Simulation summary

As measured, HgCl2 (Pnma) has a band gap of 4.4 eV. According to HSE06, HgCl₂ (Pnma) has a calculated band gap of 4.13 eV. When La2Ti2O7 (monoclinic perovskite, P21) is measured, the band gap is 3.8 eV. At the HSE06 level, La₂Ti₂O₇ (Cmc2₁) shows a calculated band gap of 4.45 eV. According to HSE06, CsMnMo₂O₈ (C2/m) has a calculated band gap of 3.15 eV. According to optB88-vdW, ScInTe₃ (P2₁/m) has a calculated band gap of 0.47 eV. According to HSE06, Sb₂As₃Se₉ (P2₁/c) has a calculated band gap of 1.70 eV. According to HSE06, Ga₂SnTe₄ (Cccm) has a calculated band gap of 1.14 eV. According to HSE06, Ti₃NbCN₃ (R3m) has a calculated band gap of 0.00 eV. According to HSE06, Lu₂Te₃ (R3̄m) has a calculated band gap of 1.69 eV. According to HSE06, ZnAl₂Te₄ (Pc) has a calculated band gap of 2.52 eV. According to r2SCAN+U, AgCu₂NiCl₆ (R3̄) has a calculated band gap of 0.00 eV. According to HSE06+D3, LiCdI₃ (C2/m) (+0.8% uniaxial deformation along [100]) has a calculated band gap of 3.64 eV. According to LDA (VWN), HfSnS4 (P-3m1) (+1.5% biaxial strain in the (0001) plane, other dimensions held) has a calculated band gap of 0.88 eV. At the HSE06 level, Pb₃Zr₂TiO₉ (P3m1) shows a calculated band gap of 4.01 eV. At the HSE06 level, PdAu₈Sn₂ (Immm) shows a calculated band gap of 0.00 eV. According to HISS, an ultrathin sheet of CoPt₃Se₈ (R3̄m) (2 monolayers) has a calculated band gap of 0.00 eV. At the r2SCAN level, PtAgAu2Sn6 (P21/c) shows a calculated band gap of 0.00 eV.